Computed values

ordered Ba0.75Sr0.25Te [Pm-3m]
functional: MACE-MPA-0 (machine-learned potential)
unit cell volume: 343.5 Å³
number of atoms in the cell: 8

CaPbCdO2Cl2 [Cm]
functional: DFT (r2SCAN)
cell volume: 291.6 Å³
number of formula units Z: 2

RbSeO4 [P-1]
functional: HISS
volume of the unit cell: 235.5 Å³
number of formula units Z: 2

LuFe2B2C [I4/mmm]
functional: PET-OMat-S (machine-learned potential)
cell volume: 129.1 Å³
number of formula units Z: 2
volume per atom: 10.76 Å³

Ba4AsSe2I [P2/m]
functional: DFT-PBEsol
unit cell volume: 297.3 Å³
number of formula units Z: 1
volume per atom: 37.16 Å³

Nb2WGe6 [C222]
functional: DFT (r2SCAN)
unit cell volume (Z = 2): 284.1 Å³
volume per atom: 15.79 Å³

NbVF7 [R3]
functional: r²SCAN+U
unit cell volume (hexagonal axes): 358.6 Å³
number of formula units Z: 3

Pt3Ni2Au [P4/mmm]
functional: DFT-PBEsol
volume of the conventional unit cell (6 atoms): 83.35 Å³